First-principles data

| formula | symmetry | method | unit cell volume [Å³] | number of atoms in the cell | volume per atom [Å³] |
|---|---|---|---|---|---|
| CaSc2Te3 | P-3m1 | r²SCAN+rVV10 | 163.4 | 6 | 27.23 |